Calculated properties

| compound | space group | theory | absorption cross section per unit volume of a small sphere in water from 400 to 700 nm [μm²/μm³] | absorption cross section per unit volume of a small sphere in water from 700 to 1350 nm [μm²/μm³] |
|---|---|---|---|---|
| SnBiSb | P3m1, #156 | r²SCAN+rVV10 | 3.3 | 0.72 |
| Mg2RhBi5 | Cmcm, #63 | r²SCAN+rVV10 | 13 | 4.0 |
| GdCo2Si2 | I4/mmm, #139 | r2SCAN meta-GGA | 17 | 6.9 |
| Cu3ScTe4 | P-43m, #215 | r²SCAN+rVV10 | 5.8 | 21 |